{"formula": "ScRhPt6", "sg": "P4/mmm", "xc": "r2SCAN", "bulk modulus B [GPa]": 236}
{"formula": "CaPt2InSi", "sg": "P4/nmm", "xc": "r2SCAN", "bulk modulus B [GPa]": 117}
{"formula": "intermetallic Mn7Co", "sg": "Im-3m, No. 229", "xc": "r2SCAN", "bulk modulus B [GPa]": 89}
{"formula": "intermetallic WMnNi2", "sg": "I4/mmm, No. 139", "xc": "r2SCAN", "bulk modulus B [GPa]": 220}
{"formula": "intermetallic TaV5Pt2", "sg": "P-4m2, No. 115", "xc": "r2SCAN", "bulk modulus B [GPa]": 209}
{"formula": "intermetallic Sc4CoCu3", "sg": "P4/mmm, No. 123", "xc": "MACE-MPA-0 (machine-learned potential)", "bulk modulus B [GPa]": 86}
{"formula": "rubidium copper palladium sulfide Rb2CuPd2S4", "sg": "Cmcm, No. 63", "xc": "r²SCAN+rVV10", "bulk modulus B [GPa]": 30}
{"formula": "intermetallic Ba2IrAuZn6", "sg": "Fm-3m, No. 225", "xc": "r2SCAN", "bulk modulus B [GPa]": 67}
{"formula": "gold iridium oxide AuIrO2", "sg": "P63/mmc, No. 194", "xc": "N12", "bulk modulus B [GPa]": 187}
{"formula": "Mg4NiSb", "sg": "Cmce", "xc": "r2SCAN", "bulk modulus B [GPa]": 54}
{"formula": "Cs2NaP", "sg": "P63/mmc", "xc": "PBEsol", "bulk modulus B [GPa]": 9}
{"formula": "gallium aluminum phosphide Ga3AlP4", "sg": "I-42m, No. 121", "xc": "r²SCAN+rVV10", "bulk modulus B [GPa]": 91}